DFT results

PaY₃Rb₄S₈ (R-3m, #166) was studied in r2SCAN+rVV10, where its site moments (Y) equals 0.03 μB and its site moments (Pa) equals 1.10 μB. Within r2SCAN+rVV10, NaSr3GaSb2Te2 (P21/c) is found to have a magnetic moment of 0.0 μB/atom.